Calculated properties

Compound	Symmetry	System	Theory	Result
orthorhombic V₄P₂N	Pbam	-	r2SCAN	Bader volume averaged over V sites 9.5 Å³; Bader volume averaged over P sites 17.4 Å³; Bader volume averaged over N sites 9.9 Å³
monoclinic Fe₂Sr₂LiN₃	C2/c	point defect V_N× (3-fold site), supercell size: 32 atoms	r2SCAN	average DOS within approximately ±0.4 eV of the Fermi level 0.166 states/eV per atom; spin polarization near the Fermi level 6.25 %; cell spin magnetic moment 0.988 μB; maximum spin magnetic moment on a single atom 2.489 μB
trigonal RuCoBaO₆	P312	-	r2SCAN+U	convex hull distance ΔE_hull 45 meV atom⁻¹; density ρ 5.23 g/cm3
hexagonal InYSeS	P6̄m2	-	r2SCAN+rVV10	ratio of bulk modulus to shear modulus 1.83; longitudinal wave velocity 4.00 km s⁻¹; shear wave velocity 2.25 km s⁻¹; mean acoustic wave velocity 2.51 km s⁻¹; T_Debye 250 K; minimum lattice thermal conductivity 0.53 W/mK